DFT results

Calculations on SrZn4Si3 (P4/mmm) with r2SCAN meta-GGA yield a bulk modulus of 76 GPa. Calculations on Be2Si3O8 (C2) (temperature: 300) with r2SCAN meta-GGA yield a lattice thermal conductivity along c at 300 K by the Boltzmann equation in r2SCAN of 11.46 W/(m K). With r2SCAN meta-GGA, we obtain for Mg3Ta2Al18 (Fd-3m) a mean on site force constant (Mg) of 44 N/m, a mean on site force constant (Ta) of 327 N/m and a mean on site force constant (Al) of 103 N/m. Calculations on K2MgTe2 (Ibam) (temperature: 300, mass of: K, mass: 234.0) with Boltzmann equation in r2SCAN+rVV10, with K's mass set to 234 yield a share of the lattice thermal conductivity that is tunnelling between modes at 300 K by the Boltzmann equation in r2SCAN, with one element's mass changed of 11.60 %, a share of the heat-carrying phonons' scattering that is by four-phonon collisions at 300 K by the Boltzmann equation in r2SCAN, with one element's mass changed of 13.2 %, a free path beyond which half of the heat is carried at 300 K by the Boltzmann equation in r2SCAN, with one element's mass changed of 18.2 nm, a lattice thermal conductivity along a at 300 K by the Boltzmann equation in r2SCAN, with one element's mass changed of 0.50 W/(m K), a lattice thermal conductivity along b at 300 K by the Boltzmann equation in r2SCAN, with one element's mass changed of 0.40 W/(m K) and a lattice thermal conductivity along c at 300 K by the Boltzmann equation in r2SCAN, with one element's mass changed of 0.88 W/(m K). Calculations on CdZn3Se4 (P-4m2) with r2SCAN meta-GGA (remark: signs depend on the cell's orientation) yield a second-harmonic coefficient (d31) of -24.4 pm/V. Calculations on MgSi2O5 (Cmcm) with HSE06 hybrid DFT yield a theoretical smallest direct gap of 6.832 eV. With r2SCAN with HSE06's shift, we obtain for a-Se0.57Ge0.23Te0.2 (remark: a learned potential made the glass; this method failed a lab check: Tauc gap, between like materials) a theoretical Tauc gap of 1.376 eV. With r2SCAN+rVV10, we obtain for Pm-3m SrHg(100) on Fm-3m NaCl(100), fit 2 a shortest distance across of 3.17 Å and an interface dipole of 0.609 eV.